Formula & Space group & Functional & Result \\
\hline
tetragonal Co$_5$MoSi$_4$ & P4/mmm, #123 & PBEsol & volume of the unit cell (10 atoms) 108.0 Å³ \\
In5As4Sb & R3m & PBEsol & volume of the unit cell (hexagonal axes) 883.3 Å³; number of atoms in the cell 30; volume per atom 29.44 Å³ \\
monoclinic Nb$_2$VS$_6$ & Cm, #8 & r2SCAN+D3(BJ) & volume of the unit cell 342.0 Å³; number of formula units Z 2 \\
orthorhombic Pd$_4$AgHg$_2$ & Immm, #71 & PBEsol & volume of the unit cell (14 atoms) 226.4 Å³ \\